Computed values

Calculations on BaYNi₁₀ [Pmmm] with r2SCAN meta-GGA yield a saturation magnetization of 0.30 T and a spin polarization at E_F of -64 %.
With r2SCAN meta-GGA, we obtain for ErNi₉In₂ [P4/mbm] a shear modulus of elasticity of 68.7 GPa, a tensile modulus of 180 GPa, a Poisson's ratio of 0.31, a crystal density of 9.64 g/cm3, a bulk modulus (K) of 159 GPa and a universal elastic anisotropy (A_U) of 0.12.
With r2SCAN+U+rVV10, we obtain for Rb₂InTiCl₆ [P2₁/c] a Rb 4p PDOS per atom integrated over occupied states of 6.0, a centre of gravity of the occupied Rb 4p states with respect to the top of the valence band of -10.19 eV, an In 5s PDOS per atom integrated over occupied states of 1.9, a centre of gravity of the occupied In 5s states with respect to the top of the valence band of -2.20 eV, an In 5p PDOS per atom integrated over occupied states of 0.8 and a Ti 3d PDOS per atom integrated over occupied states of 2.4.
Calculations on cubic antiperovskite Ba₃SnO (uniaxial ε_[001] = +3%, ε_⊥ = 0) with r2SCAN meta-GGA (remark: doubtful: differences from other cells or methods may come from unequal k-meshes, smearings or other settings) yield a minimum optical phonon frequency ω_min at the Γ point (imaginary modes negative) of 39.04 cm⁻¹.
With r2SCAN meta-GGA, we obtain for Ta4InGeC2 [P-6m2] a bulk modulus K of 202 GPa.
With r2SCAN meta-GGA, we obtain for Zr₂TaTe₆ [P-31m] (spin polarization neglected) a crystal density of 6.75 g/cm3, a cohesion energy of 4.47 eV atom⁻¹ and a density of states at the Fermi level of 0.454 per eV per atom.
Calculations on Y₃In [P6₃/mmc] with r2SCAN meta-GGA yield a lowest intraband plasma frequency over all polarization directions of 2.22 eV, a maximum directional plasma frequency ω_p,max of 2.49 eV, an ω_p,a of 2.22 eV, an ω_p,b of 2.22 eV, a plasma frequency along the c axis of 2.49 eV and a √⟨v_F²⟩ of 2.84 10⁵ m/s.
With r2SCAN meta-GGA, we obtain for Ca₃Ni₈Au [R3m] a DOS at the Fermi level (SOC included) of 0.73 per eV per atom.
With HSE06 with spin–orbit coupling, we obtain for electrons in LaGaO3 [Pm-3m] an absolute Seebeck coefficient S(T = 300 K) at doping level N = 1e+18 cm⁻³ of -460 μV K⁻¹, an absolute Seebeck coefficient S(T = 300 K) at doping level N = 1e+19 cm⁻³ of -266 μV K⁻¹, an absolute Seebeck coefficient S(T = 300 K) at doping level N = 1e+20 cm⁻³ of -99 μV K⁻¹ and an absolute Seebeck coefficient S(T = 300 K) at doping level N = 1e+21 cm⁻³ of -17 μV K⁻¹.
Calculations on Co₈Rh [I4/mmm] with r2SCAN meta-GGA yield an elastic modulus c11 of 378 GPa, an elastic modulus c12 of 77.5 GPa, an elastic modulus c13 of 175 GPa, an elastic modulus c33 of 280 GPa, an elastic modulus c44 of 155 GPa and an elastic modulus c66 of 60.6 GPa.
Calculations on RbAc₂NpO₆(O₂) [P2/m] with HSE06 hybrid DFT yield a computed direct band gap of 2.22 eV, a computed fundamental gap including spin–orbit effects of 2.06 eV and a computed spin-orbit-corrected direct band-gap energy of 2.07 eV.
With r2SCAN+rVV10 and r2SCAN, we obtain for HfP2S6 [R3] (remark: signs depend on the cell's orientation) a piezoelectric charge coefficient d11 of 0.0 pC/N, a piezoelectric charge coefficient d14 of 0.3 pC/N, a piezoelectric charge coefficient d15 of 1.9 pC/N, a piezoelectric charge coefficient d22 of 1.1 pC/N, a piezoelectric charge coefficient d31 of 0.0 pC/N and a piezoelectric charge coefficient d33 of 0.0 pC/N.
Calculations on C₈H₁₃F₂N₃O₃S [P2₁] with r2SCAN+rVV10 shifted to the HSE06 gap yield a refractive index n (λ → ∞) of 1.71, an electronic part of the relative permittivity (ε_el) of 2.92, a n at 589 nm of 1.74, a long-wavelength Δn of 0.209, a birefringence at 589 nm of 0.240 and a V-number of 29.
Calculations on Tl₃YSb₂Se₆ [C2/m] with r2SCAN+rVV10 yield a ΔE_hull of 5 meV/atom, a cohesion energy of 3.56 eV atom⁻¹, a crystal density of 6.92 g/cm3 and a formation energy with SOC of -0.752 eV atom⁻¹.
With r2SCAN meta-GGA, we obtain for Ba₃Y₂WO₉ [Immm] (remark: has imaginary modes; without LO-TO splitting) an ω_max(Γ) of 832 cm⁻¹.
With r2SCAN+U, we obtain for ZnNiCrO(PO₄)₂ [Pnma] a cell volume per atom of 11.2 Å3/atom.